| formula | symmetry | case | theory | remark | result |
|---|---|---|---|---|---|
| FeMnS2 | P-4m2, #115 | - | r2SCAN+rVV10 | - | heat of formation -0.71 eV atom⁻¹ |
| As3S2Sc6Se | C2/m, #12 | neutral Sc-on-As antisite defect (site 2 of 2), 36-site supercell | MGGAC | - | density of electronic states g(E) within roughly 0.4 eV on either side of the Fermi level 0.489 states/eV per atom |
| P6/mmm YbSi2(10-11) on Pnma Bi2S3(100) | - | - | r2SCAN+rVV10 | this method failed a lab check: work of separation | W_sep 0.669 J/m^2 |
| film of Pm-3m ZrIr3(110) on P2_1/m In6S7(100) | - | - | r2SCAN+rVV10 with HSE06 band edges | this method failed a lab check: a barrier's change between two metals on one substrate | n-type barrier height 0.437 eV; p-type barrier height 0.268 eV |
| Bi7CrCu16O32 | C2, #5 | - | r2SCAN+U | - | shear modulus of elasticity 49 GPa; tensile modulus 133 GPa |
| Hf2ZrCu | P4/mmm | - | DFT-r2SCAN | - | ωp 3.05 eV; vF,rms 3.39 ×10⁵ m/s; bulk resistivity × electron mean free path 19.1 ×10⁻¹⁶ Ω m²; lowest Drude plasma frequency 2.03 eV; Drude plasma energy (maximum over directions) 3.45 eV; ρλ along the most favorable axis 15.1 ×10⁻¹⁶ Ω m² |
| Ca2K3O6Tc | C2/m, #12 | - | DFT-r2SCAN | - | energy separation to the next valence band of the same spin 0.04 eV |
| AsCa | P-62m, #189 | Si at the As position, Wyck. 2e, frac. coords [0, 0, 0.29] | DFT-HSE06 | further charges may be stable | (+1/0) charge transition level above the VBM 0.10 eV; (+1/0) charge transition level below the CBM 0.29 eV |
| B2Nb2Ru5Sn | P4/mbm, #127 | - | DFT-r2SCAN | - | Nb 4d PDOS at EF (states/eV/Nb atom) 0.63; Ru 4d PDOS at EF (states/eV/Ru atom) 0.29; Sn 5s PDOS at EF (states/eV/Sn atom) 0.009; Sn 5p PDOS at EF (states/eV/Sn atom) 0.057; B 2p PDOS at EF (states/eV/B atom) 0.072 |
| MgO6V2Zn | Cm, #8 | - | r2SCAN+U | - | B0 101 GPa |
| ClF6PTl2 | R-3m, #166 | - | DFT-r2SCAN | - | average Tl Bader charge 0.86 e; average P Bader charge 4.00 e; average Cl Bader charge -0.75 e; average F Bader charge -0.83 e |
| TeSe4 | Cc | - | r2SCAN and r2SCAN+rVV10 | signs depend on the cell's orientation | Pockels tensor component r33 23.1 pm/V; Pockels tensor component r53 -14.9 pm/V; Pockels tensor component r11 -14.2 pm/V; Pockels tensor component r31 -13.8 pm/V; Pockels tensor component r62 -8.43 pm/V; Pockels tensor component r13 -6.81 pm/V |
| Y4Ru3Zn | P4/mmm | - | DFT-r2SCAN | - | Tc assuming an effective Coulomb repulsion μ* of 0.10 0.00 K; Tc assuming an effective Coulomb repulsion μ* of 0.16 0.00 K |
| Ga2SbSn | I-42d, #122 | - | r2SCAN+rVV10 | - | ρλ along the worst axis 19.9 ×10⁻¹⁶ Ω m² |
| MoNb14Sn | P4/mmm, #123 | - | DFT-r2SCAN | - | ε1 at 633 nm -8.3; imaginary part of the dielectric function at 633 nm 22 |
| Ge2MgPt | Cmcm, #63 | - | DFT-r2SCAN | - | ε″ (interband, 3 eV) 16; ε″ (interband, 5 eV) 9.4 |
| AsGeS | Pnna, #52 | missing S atom | r2SCAN+rVV10 with HSE06 band edges | further charges may be stable | (+2/0) charge transition level above the VBM 0.15 eV; (+2/0) charge transition level below the CBM 2.44 eV; (0/−1) charge transition level above the VBM 1.81 eV; (0/−1) charge transition level below the CBM 0.78 eV; (−1/−2) charge transition level above the VBM 2.27 eV; (−1/−2) charge transition level below the CBM 0.32 eV |
| Al5Mn | Pmma, #51 | - | DFT-r2SCAN | - | net spin moment 0.00 Bohr magnetons per atom |
| MgN6Y2Zr3 | C2/m, #12 | - | DFT-r2SCAN | metallic, and in good metals electrons carry most of the heat | Pugh's ratio B/G 1.39; longitudinal speed of sound 8.17 km/s; transverse wave speed cT 4.95 km/s; mean sound speed 5.47 km/s; Debye temperature 699 K; κ_min 1.9 W/m·K |
| SnGeS2 | P21/m | - | perturbation theory (r2SCAN) | - | electronic contribution to the dielectric constant as entered in AMSET 11.8 |
| B2Fe3 | P4/mbm, #127 | - | r2SCAN+DMFT at 600 K with a fixed double counting | - | change in resistivity ρ on lowering the assumed scattering rate from Γ to Γ/10 11 %; thermoelectric power factor S²σ of the paramagnetic phase at 600 K from DMFT 0.0 μW/(cm K²); paramagnetic DMFT electronic thermal conductivity at 600 K 14.1 W/m·K |
| CeO7P2 | P2_12_12_1, #19 | - | DFT-r2SCAN | - | energy above the convex hull 0.0 meV/atom; E_coh per atom 5.85 eV atom⁻¹; D_calc 3.16 g/cc |
| CaBi2O6 | P-31m | +1% biaxial strain in the (0001) plane, other dimensions held | DFT-r2SCAN | - | elastic strain energy 2.727 meV/atom; avg. in-plane stress (+ = tension) 2.902 GPa |
| Cl18PuTa6 | R-3, #148 | - | r2SCAN+U | - | magnitude of ms(Pu) with SOC 4.57 μB; total spin moment M_spin with spin–orbit coupling (SOC) 5.85 μB per formula unit |
| Cl7Na3Pa | Cm, #8 | - | r2SCAN+rVV10 | - | magnitude of ms(Pa) with SOC 0.85 μB; total spin moment M_spin with spin–orbit coupling (SOC) 0.93 μB per formula unit |
| Mg3In3Sn2 | Pmmm | - | DFT-r2SCAN | - | electron occupation of the 5p subshell per tin atom 3.1; occupied Sn 5p band center relative to the Fermi level -3.01 eV |
| CsCu3O2 | P-3m1, #164 | Zn at the Cu position, substitution level 1/18 | DFT (LDA) | - | net spin magnetic moment per cell 1 μB; max. atomic spin moment ms 0.272 μB |
| Fe3O16P4Sb | Pm, #6 | - | r2SCAN+U | - | average atomic basin volume of iron from Bader analysis 8.8 Å³; average atomic basin volume of antimony from Bader analysis 12.6 Å³; average atomic basin volume of phosphorus from Bader analysis 2.8 Å³; average atomic basin volume of oxygen from Bader analysis 15.0 Å³ |
| BCu2Se4Tl | I-4, #82 | - | DFT-r2SCAN | - | D_calc 6.479 g/cc; mean NN distance 2.252 Å; lattice constant a 5.536 Å; c 11.01 Å; mean nearest-neighbour (NN) distance of boron for a coordination number of 4 2.094 Å; mean nearest-neighbour (NN) distance of thallium for a coordination number of 4 2.677 Å |
| Bi4Hf2Ni4Zr | I-42m, #121 | - | DFT-r2SCAN | - | Hf-projected mean phonon frequency 122 cm-1; Zr-projected mean phonon frequency 173 cm-1; Ni-projected mean phonon frequency 193 cm-1; Bi-projected mean phonon frequency 105 cm-1 |
| IrSSi | P2_1/c, #14 | mobile holes (h⁺) | HSE06 + SOC | - | maximum PF/τ at 300 K 19 ×10¹⁰ W/(m K² s); maximum PF/τ at 600 K 51 ×10¹⁰ W/(m K² s); maximum PF/τ at 900 K 77 ×10¹⁰ W/(m K² s) |
| La3Ni2B2N3 | I4/mmm | - | DFT-r2SCAN | - | vibrational free energy F_vib at T = 50 K 55 meV/atom; vibrational free energy F_vib at T = 100 K 53 meV/atom; vibrational free energy F_vib at T = 200 K 41 meV/atom; vibrational free energy F_vib at T = 298 K 21 meV/atom; vibrational free energy F_vib at T = 600 K -81 meV/atom; vibrational free energy F_vib at T = 1000 K -272 meV/atom |